Calculated properties

Formula  Symmetry  Method  Result
hexagonal CsMnF3  P63/mmc  PBE+U  volume of the unit cell 532.5 Å³; number of formula units Z 6
indium monobromide (InBr)  Cmcm  MACE-MPA-0 (a learned potential that was trained on PBE), at its own relaxed structure and not DFT's  volume of the unit cell (Z = 4) 278.9 Å³
CdMgPt2Al  I-4m2  SevenNet-0 (machine-learned potential)  volume of the unit cell (Z = 2) 191.6 Å³
FeSi-type manganese silicide  -  r²SCAN  volume of the unit cell 94.64 Å³; number of formula units Z 4